First-principles data

- LaWN3 (space group Cmcm, no. 63): PBEsol cell volume (20 atoms) 298.9 Å³